Computed values

Q: What does PET-MAD, on structures that it relaxed and DFT didn't give for the (101̄0) face of hexagonal Hf₃In₃Pd₂ (P6̄2m) (remark: on (10−10), with the saddle 1.18 eV below the gas)?
A: The dissociative adsorption barrier of gas-phase CO (MLIP, on MLIP-relaxed structures) is 0.00 eV.